Calculated properties

| Crystal | Symmetry | Case | Functional | Remark | Result |
|---|---|---|---|---|---|
| SrCa₂Zn₃ | P4/mmm | - | r²SCAN | - | phonon contribution to the basal-plane electrical resistivity at room temperature 20.28 μΩ-cm; ρph(300 K) along c 28.67 μΩ-cm; λep 0.486; electron MFP at room temperature 5.790 nm |
| Zr₈Rh₃Cu | P4/mmm | - | r²SCAN | - | shear modulus G 51.9 GPa; Young's modulus E 138 GPa; lateral contraction ratio ν 0.33; ρ 7.88 g cm⁻³; B 132 GPa; universal anisotropic index 0.13 |
| FeAl6Si2 | P-62m | - | r²SCAN | - | magnetization M 0.00 μ_B/atom |
| ScPdZn | Cmcm | V_Zn⁰, Zn-rich | r²SCAN | - | formation energy E_f 1.55 eV |
| CuMg₂InSe₄ | Cm | (001) surface plane, outermost layer Mg, subsurface Se, from the bulk band edges | HSE06 | - | surface electron affinity (EA) 3.92 eV |
| Pa₃Au₄Zn₂ | C2/m | (112) surface plane | r²SCAN+rVV10 | - | specific surface energy 1.69 J/m² |
| LiCrMo₂O₈ | P1̄ | at 300 K | r²SCAN+U | - | phonon frequency below which 50% of the heat is carried 52 cm^-1; phonon frequency below which 90% of the heat is carried 356 cm^-1 |
| Pa₂ZnAl₃ | P6₃/mmc | - | r²SCAN, from the optical spectrum | - | free-carrier plasma energy 3.06 eV |
| ordered CsLi₂As₀.₅Sb₀.₅ | Pmm2 | - | r²SCAN+D4 | doubtful | mean electronic dielectric constant ε∞ 5.617; orientationally averaged refractive index in the long-wavelength limit 2.370 |
| InBiTe2 | C2/c | - | MACE-MPA-0 (machine-learned potential) | - | lowest zone-center optical phonon frequency (negative if imaginary) -70.04 cm^-1 |
| GdYAsI₂ | P3m1 | - | r²SCAN+rVV10 | - | magnetization M 0.00 μ_B/atom |
| Sr₃AcV₂O₈ | C2 | - | r²SCAN+U | - | electron DOS effective mass 3.1 m_e; effective density of states for electrons at room temperature 1.4e+20 cm^-3; gap to the next-higher conduction band in the same spin channel 0.02 eV; mh* 2.4 m_e; effective hole mass for density of states calculations 3.2 m_e; valence band effective density of states Nv at room temperature 1.4e+20 cm^-3 |
| GaTe | C2/m | - | r²SCAN+rVV10 | - | enthalpy of formation -0.33 eV atom⁻¹ |
| Ti₂Mn₃Si₄ | Cmce | - | r²SCAN | - | Ti atomic magnetic moment μ(Ti) -0.07 μB |
| Ba₂Si₅N₈ | Pmn2₁ | - | r²SCAN+rVV10 | - | bulk modulus 176 GPa |
| CsSnGaCl₆ | P312 | - | MACE-MPA-0+D3(BJ) (machine-learned potential) | - | lowest zone-center optical phonon frequency (negative if imaginary) -42.42 cm^-1 |